When monoclinic ordered Al0.4In0.2Ga0.4As (Cm) is calculated with PBEsol, the frequency of the lowest Γ-point optical mode (negative values denote imaginary frequencies) is 51.91 cm-1.
We ran r²SCAN on tetragonal Sn2NbTa2 (P4/mbm) and found that its frequency of the lowest Γ-point optical mode (negative values denote imaginary frequencies) is 36.11 cm-1.
We ran BEEF-vdW on cubic IrTaSi (F-43m) and found that its frequency of the lowest Γ-point optical mode (negative values denote imaginary frequencies) is 194.0 cm-1.
When cubic PtBa4 (Pm-3m) is calculated with HSE06, the frequency of the lowest Γ-point optical mode (negative values denote imaginary frequencies) is 43.41 cm-1.
When orthorhombic AlIn2BAs4 (Amm2) (external pressure of 3 GPa) is calculated with PET-OMAD-S (machine-learned potential), the frequency of the lowest Γ-point optical mode (negative values denote imaginary frequencies) is 34.49 cm-1.
We ran r2SCAN+D3(BJ)-ATM on tetragonal ordered Sr0.5Ca0.5O (I4_1/amd) and found that its frequency of the lowest Γ-point optical mode (negative values denote imaginary frequencies) is 142.6 cm-1, its ⟨ε∞⟩ is 3.530, its isotropically averaged refractive index n(λ → ∞) is 1.879 and its birefringence n∥ − n⊥ relative to the optic axis is 0.001.
We ran PBEsol on rhombohedral Pb3SnS3Se (R3m) and found that its frequency of the lowest Γ-point optical mode (negative values denote imaginary frequencies) is 34.99 cm-1.
When orthorhombic ordered Zn0.25Hg0.75S (Amm2) is calculated with PET-MAD-S 1.6 (machine-learned potential), the frequency of the lowest Γ-point optical mode (negative values denote imaginary frequencies) is 11.92 cm-1.
We ran r²SCAN on rhombohedral ordered Mg0.2Zn0.8S0.2Se0.8 (R3m) (external pressure of 4.5 GPa) and found that its frequency of the lowest Γ-point optical mode (negative values denote imaginary frequencies) is 31.90 cm-1, its ⟨ε∞⟩ is 5.723, its isotropically averaged refractive index n(λ → ∞) is 2.392 and its birefringence n∥ − n⊥ relative to the optic axis is -0.025.
We ran r²SCAN on cubic SnHf3O8 (P-43m) and found that its frequency of the lowest Γ-point optical mode (negative values denote imaginary frequencies) is 111.9 cm-1, its ⟨ε∞⟩ is 4.729, its isotropically averaged refractive index n(λ → ∞) is 2.175 and its birefringence n∥ − n⊥ relative to the optic axis is 0.000.
We ran r²SCAN on CuSiAsS (R3m) and found that its frequency of the lowest Γ-point optical mode (negative values denote imaginary frequencies) is 77.30 cm-1 and its basal-plane (⊥ c) lattice thermal conductivity at T = 300 K is 16.21 W m⁻¹ K⁻¹.
When trigonal BiHgCsF6 (P3) is calculated with SevenNet-l3i5 (machine-learned potential), the frequency of the lowest Γ-point optical mode (negative values denote imaginary frequencies) is 34.65 cm-1.
We ran PBEsol on tetragonal TiCu4Te4 (I-42m) (external pressure of 4 GPa) and found that its frequency of the lowest Γ-point optical mode (negative values denote imaginary frequencies) is 57.90 cm-1.
When tetragonal SnGaV4 (P4/mmm) is calculated with r²SCAN, the frequency of the lowest Γ-point optical mode (negative values denote imaginary frequencies) is 118.8 cm-1.
We ran SevenNet-0+D3(BJ) (machine-learned potential) on orthorhombic C5H5NO3 (Pnma) (external pressure of 2 GPa) and found that its frequency of the lowest Γ-point optical mode (negative values denote imaginary frequencies) is -73.91 cm-1.
When gamma-CuTi (P4/nmm) (+1.5% [100]/[001] shear strain) is calculated with EAM (force field), the frequency of the lowest Γ-point optical mode (negative values denote imaginary frequencies) is 166.5 cm-1.
We ran PBEsol on orthorhombic AlInMgO4 (Imma) and found that its frequency of the lowest Γ-point optical mode (negative values denote imaginary frequencies) is 104.4 cm-1, its ⟨ε∞⟩ is 3.634 and its isotropically averaged refractive index n(λ → ∞) is 1.906.
We ran r²SCAN on monoclinic ordered ScTa0.5Nb0.5O4 (P2) and found that its frequency of the lowest Γ-point optical mode (negative values denote imaginary frequencies) is 128.2 cm-1, its ⟨ε∞⟩ is 4.822 and its isotropically averaged refractive index n(λ → ∞) is 2.196.
We ran PBEsol on tetragonal AlAgSiTe4 (I-4) and found that its frequency of the lowest Γ-point optical mode (negative values denote imaginary frequencies) is 46.63 cm-1, its ⟨ε∞⟩ is 10.74, its mean phonon thermal conductivity κph at a temperature of 300 K is 2.335 W m⁻¹ K⁻¹, its basal-plane (⊥ c) lattice thermal conductivity at T = 300 K is 2.323 W m⁻¹ K⁻¹, its κL along the c axis at 300 K is 2.357 W m⁻¹ K⁻¹ and its average κL at 300 K (isotopically pure) is 2.378 W m⁻¹ K⁻¹.
We ran PBEsol on trigonal Sn6S5Se (P-3m1) (cell parameters taken from Pb6S5Se) and found that its frequency of the lowest Γ-point optical mode (negative values denote imaginary frequencies) is -76.25 cm-1.
When tetragonal Ba2SbBr (P4/mmm) (cell parameters taken from Sr2SbBr) is calculated with MACE-MPA-0 (machine-learned potential), the frequency of the lowest Γ-point optical mode (negative values denote imaginary frequencies) is 28.94 cm-1.
When tetragonal AuRhCa2N (P4/mmm) is calculated with PBEsol, the frequency of the lowest Γ-point optical mode (negative values denote imaginary frequencies) is 35.25 cm-1, the ab-plane electron-phonon resistivity at 300 K is 24.36 μΩ cm, the phonon-limited electrical resistivity ρc at 300 K is 3.067 μΩ cm, the total EPC strength λ is 0.187 and the conduction-electron mean free path at 300 K is 18.70 nm.
When rhombohedral ordered Ga0.5Al0.5P0.5As0.5 (R3m) (under uniaxial strain of -1% in the [0001] direction) is calculated with GFN1-xTB (tight binding), the frequency of the lowest Γ-point optical mode (negative values denote imaginary frequencies) is 58.18 cm-1.
We ran PBEsol on Ta2Si (I4/mcm) (+1.2% uniaxial strain along [100]) and found that its frequency of the lowest Γ-point optical mode (negative values denote imaginary frequencies) is 110.1 cm-1.